Calculated properties

LAK run on TaVSi2SbP (P4mm) (remark: doubtful: it includes the strain energy of another functional's geometry) finished: ΔE_mix vs. P4mm TaVSi2Sb2 and P4mm TaVSi2P2 = 112.6 meV atom⁻¹